According to r2SCAN, monoclinic La4ScN5 in C2/m, No. 12 has a unit-cell volume of 346.6 Å³, a number of formula units Z of 2 and a volume per atom of 17.33 Å³.
At the PET-OMAD-S+D3(BJ) (machine-learned potential) level, La4Sb2S3 in P-3m1 shows a unit-cell volume of 267.7 Å³ and a number of atoms in the cell of 9.
According to r²SCAN+D3(BJ), bcc sulphur hexafluoride in Im-3m, No. 229 (remark: doubtful: two programs disagree under rev-vdW-DF2) has a unit-cell volume of 184.2 Å³ and a number of formula units Z of 2.
According to MACE-MPA-0 (machine-learned potential), A15 Nb3Ir has a unit-cell volume (8 atoms) of 138.9 Å³.
According to r2SCAN, triclinic NbSiO4 in P1, No. 1 has a unit-cell volume of 887.0 Å³ and a number of atoms in the cell of 72.
According to r2SCAN, cubic Be5Al in F-43m, No. 216 has a unit-cell volume (Z = 4) of 221.8 Å³.
At the PET-MAD-S 1.6 (machine-learned potential) level, rhombohedral Y2Ga2AlN5 in R3m, No. 160 shows a unit-cell volume (hexagonal axes, 30 atoms) of 414.1 Å³.
According to MACE-MPA-0 (machine-learned potential), monoclinic Ru6PdNiSi4 in Pm, No. 6 has a unit-cell volume of 156.0 Å³, a number of atoms in the cell of 12 and a volume per atom of 13.00 Å³.
At the PBE+D3 level, Si(NH3)H3I in P21/m shows a unit-cell volume (18 atoms) of 238.3 Å³.
At the r2SCAN level, monoclinic Sr2InAlO5 in P2_1/c, No. 14 shows a unit-cell volume of 507.2 Å³ and a number of formula units Z of 4.
At the r2SCAN level, monoclinic ZnW3N5 in Cm, No. 8 shows a unit-cell volume of 378.0 Å³ and a number of formula units Z of 4.
At the r2SCAN level, monoclinic Sr2AlGaSi2H2 in Pm, No. 6 shows a unit-cell volume of 151.5 Å³ and a number of formula units Z of 1.